{"formula": "Na2Pd3O4", "sg": "Immm, orthorhombic", "case": "-1% [001] uniaxial strain", "xc": "DFT-HSE06", "longest distance from Na to its first shell of neighbours [Å]": 2.350, "mean transverse strain [%]": 0.111}